{"formula": "C₁₄H₈O₂", "sg": "P2₁/c", "xc": "r2SCAN+D3(BJ)", "remark": "doubtful", "hole mass (harmonic mean over directions) [m_e]": 6.038}
{"formula": "Ag₃Mg₂AsO₆", "sg": "P3₁12", "xc": "r2SCAN meta-GGA", "net moment [μB/atom]": 0.00}
{"formula": "PtSnSe", "sg": "Pca2₁", "case": "at 300 K", "xc": "r2SCAN meta-GGA", "median free path (heat carriers) [nm]": 110, "median speed (heat carriers) [km/s]": 2.2, "median lifetime (heat carriers) [ps]": 48}
{"formula": "HfZr₄Ag", "sg": "P4/mmm", "xc": "PET-OMat-S (machine-learned potential)", "bulk modulus [GPa]": 92}
{"formula": "La₂Pd₄Au₂Ge", "sg": "I4/mmm", "xc": "r2SCAN meta-GGA", "reflectance (450 nm) [%]": 45, "reflectance (550 nm) [%]": 47, "reflectance (633 nm) [%]": 58, "reflectance (650 nm) [%]": 59}
{"formula": "Ba₅Ga₂Al₃Sn", "sg": "P-6m2", "xc": "r2SCAN meta-GGA", "colour CIELAB (L*)": 76, "colour CIELAB (a*)": 1, "colour CIELAB (b*)": 3, "colour CIELAB (C*)": 4}
{"formula": "NaBiO₂", "sg": "C2/c", "xc": "r2SCAN meta-GGA", "density [g/cm³]": 7.06, "energy above competing phases [meV/atom]": -19, "cohesive energy [eV/atom]": 3.74}
{"formula": "KBa₃Bi₄O₁₂", "sg": "Pmm2", "xc": "r2SCAN+rVV10", "spin polarisation of the current, negative for the minority spin [%]": 0.00, "root-mean-square Fermi velocity [10⁵ m/s]": 8.57, "lowest plasma frequency of any direction [eV]": 3.55, "resistivity times mean free path [10⁻¹⁶ Ω m²]": 31.4, "resistivity times mean free path, along the best axis [10⁻¹⁶ Ω m²]": 30.2, "resistivity times mean free path, along the worst axis [10⁻¹⁶ Ω m²]": 33.2}
{"formula": "Sc₃GaO₆", "sg": "Cmc2₁", "xc": "r2SCAN meta-GGA", "strongest infrared line [cm-1]": 394, "strongest infrared line's intensity [km/mol]": 1558, "total infrared intensity [km/mol]": 9315, "highest polar longitudinal frequency [cm-1]": 753}
{"formula": "Fe₂Ru₄InGa", "sg": "P4/mmm", "xc": "r2SCAN meta-GGA", "net moment [μB/atom]": 0.86}
{"formula": "CuAlGeSe₄", "sg": "I-4", "xc": "r2SCAN + spin-orbit coupling", "remark": "The undoped crystal's own electrons and holes change the coefficient by 10 μV/K or more up to 10¹⁸ per cm³ at 900 K, and the second set's often at heavier doping and lower temperature too. Those values hang on the gap, and on giving electrons and holes the same relaxation time. r2SCAN usually makes a gap too narrow. HSE06 gives these bands a gap of 1.95 eV", "undoped Seebeck coefficient (600 K) [μV/K]": -535, "undoped Seebeck coefficient (900 K) [μV/K]": -360}
{"formula": "Cu₂Fe₂Br₇", "sg": "C2/c", "xc": "r2SCAN+U+rVV10", "volume [Å³/atom]": 29.1}
{"formula": "SrCaNI", "sg": "R3m", "case": "on the lattice of SrCaNBr", "xc": "r2SCAN meta-GGA", "mean distance to the nearest neighbour [Å]": 2.666, "mean distance from the I site to its 6 nearest neighbours [Å]": 3.214}
{"formula": "Ti₆MoAl₃", "sg": "P2₁/m", "xc": "r2SCAN meta-GGA", "states at the Fermi level [per eV per atom]": 0.64}
{"formula": "NaLiSn₂I₆", "sg": "R3", "xc": "HSE06 hybrid DFT", "energy of formation [eV/atom]": -0.93}
{"formula": "NaSbF₄", "sg": "P2₁/c", "xc": "r2SCAN+rVV10", "layer ionisation energy [eV]": 7.19, "layer electron affinity [eV]": 2.02, "layer thickness between outermost nuclei [Å]": 6.15, "layer spacing in the crystal [Å]": 7.80, "shortest contact between layers [Å]": 2.61}
{"formula": "Zn₃SeS₂", "sg": "Cc", "xc": "r2SCAN meta-GGA", "density [g/cm³]": 4.56, "energy above competing phases [meV/atom]": 6, "cohesive energy [eV/atom]": 3.06}
{"formula": "Fm-3m LiI(110) on P-3m1 La2O3(0001)", "xc": "r2SCAN+rVV10 with HSE06 band edges", "valence offset (film less substrate) [eV]": 0.78, "conduction offset (film less substrate) [eV]": 0.47}
{"formula": "AgPtAsS2", "sg": "Cmc21", "case": "electrons", "xc": "HSE06 + spin-orbit coupling", "Seebeck coefficient at 300 K (doping 1e+18 per cm³) [μV/K]": -426, "Seebeck coefficient at 300 K (doping 1e+19 per cm³) [μV/K]": -239, "Seebeck coefficient at 300 K (doping 1e+20 per cm³) [μV/K]": -111, "Seebeck coefficient at 300 K (doping 1e+21 per cm³) [μV/K]": -50}
{"formula": "AlSbO3", "sg": "R-3", "xc": "r2SCAN+rVV10", "exfoliation energy [meV/Å²]": 15.3, "exfoliation energy [meV/atom]": 31, "layer ionisation energy [eV]": 5.65}
{"formula": "Ca₂SiSe₄", "sg": "Pnma", "xc": "Boltzmann equation in r2SCAN", "share of the lattice thermal conductivity that is tunnelling between modes at 300 K by the Boltzmann equation in r2SCAN [%]": 8.00, "ratio of the best direction's lattice thermal conductivity to the worst's at 300 K by the Boltzmann equation in r2SCAN": 1.88, "lattice thermal conductivity in its worst direction at 300 K by the Boltzmann equation in r2SCAN [W/(m K)]": 1.65, "mean width of the phonons, as a share of their frequency, at 300 K by the Boltzmann equation in r2SCAN [%]": 1.70, "mean lattice thermal conductivity in r2SCAN at 300 K [W/(m K)]": 2.4}
{"formula": "Ta₆RhPt", "sg": "Pm-3", "xc": "r2SCAN meta-GGA", "energy of formation [eV/atom]": -0.41}
{"formula": "Li2MnF5", "sg": "C2/c", "xc": "r2SCAN+U and HSE06", "strongest infrared line [cm-1]": 561, "strongest infrared line's intensity [km/mol]": 350, "total infrared intensity [km/mol]": 2505, "highest polar longitudinal frequency [cm-1]": 699}
{"formula": "RhIrTaO₆", "sg": "P4₂nm", "xc": "r2SCAN meta-GGA", "bulk over shear modulus": 2.82, "longitudinal sound speed [km/s]": 6.41, "transverse sound speed [km/s]": 3.14, "mean sound speed [km/s]": 3.53, "Debye temperature [K]": 472, "minimum lattice thermal conductivity [W/(m K)]": 1.4}